| Formula | Space group | Functional | Result |
|---|---|---|---|
| Cu15Al4Si | P4/mmm | r2SCAN | energy above the convex hull 14 meV atom⁻¹; E_coh per atom 4.03 eV atom⁻¹; D(EF) 0.26 per eV per atom; bare Sommerfeld coefficient 12.4 mJ/(mol K²); density ρ 7.55 g/cm³ |
| TaCrIr6 | P4/mmm | PBEsol+DMFT | electronic specific-heat coefficient γ 30.528 mJ/(mol K²) |
| DyYbMg4Cd2 | P-4m2 | r2SCAN, quasi-harmonic to first order, at constant pressure, with the electrons' part, if any | r2SCAN isobaric heat capacity at 300 K 198.4 J/(mol K) |
| WAl | P-6m2 | PBEsol | S(298.15 K) 59.56 J/(mol K) |
| CaMo2O4 | Fd-3m | r2SCAN+U | isochoric heat capacity CV at T = 50 K 18.2 J/(mol K); isochoric heat capacity CV at T = 100 K 51.8 J/(mol K); isochoric heat capacity CV at T = 200 K 107.8 J/(mol K); isochoric heat capacity CV at T = 298 K 136.5 J/(mol K); isochoric heat capacity CV at T = 600 K 163.8 J/(mol K); isochoric heat capacity CV at T = 1000 K 170.8 J/(mol K) |
| Y8PtS3 | P63mc | r2SCAN+rVV10 | energy above the convex hull 99 meV atom⁻¹; E_coh per atom 5.48 eV atom⁻¹; D(EF) 0.61 per eV per atom; bare Sommerfeld coefficient 17.2 mJ/(mol K²); density ρ 5.14 g/cm³; formation energy with SOC -1.306 eV atom⁻¹ |
| ZrPd5As | P4/mmm | r2SCAN | energy above the convex hull 0.0 meV atom⁻¹; E_coh per atom 4.81 eV atom⁻¹; D(EF) 0.37 per eV per atom; bare Sommerfeld coefficient 6.09 mJ/(mol K²); density ρ 10.13 g/cm³ |
| MgCu4Zn2 | I4/mmm | r2SCAN | energy above the convex hull 83 meV atom⁻¹; E_coh per atom 2.94 eV atom⁻¹; D(EF) 0.31 per eV per atom; bare Sommerfeld coefficient 5.04 mJ/(mol K²); density ρ 7.19 g/cm³ |
| V3Co5 | Cmmm | r2SCAN | energy above the convex hull 68 meV atom⁻¹; E_coh per atom 4.75 eV atom⁻¹; D(EF) 0.86 per eV per atom; bare Sommerfeld coefficient 16.16 mJ/(mol K²); density ρ 7.92 g/cm³ |
| NbCrAlC | P63mc | r2SCAN | energy above the convex hull 135 meV atom⁻¹; E_coh per atom 5.58 eV atom⁻¹; D(EF) 0.34 per eV per atom; bare Sommerfeld coefficient 3.20 mJ/(mol K²); density ρ 5.76 g/cm³ |
| La3InTe6 | P21212 | a learned potential, harmonic, at constant volume, without any electrons' part, on a structure that the potential relaxed and DFT didn't | MLIP harmonic CV(298 K) 244 J/(mol K) |
| Ba2ScAlTe5 | Cmc21 | r2SCAN+rVV10 | isochoric heat capacity CV at T = 50 K 113.4 J/(mol K); isochoric heat capacity CV at T = 100 K 173.7 J/(mol K); isochoric heat capacity CV at T = 200 K 207.9 J/(mol K); isochoric heat capacity CV at T = 298 K 216.0 J/(mol K); isochoric heat capacity CV at T = 600 K 222.3 J/(mol K); isochoric heat capacity CV at T = 1000 K 224.1 J/(mol K) |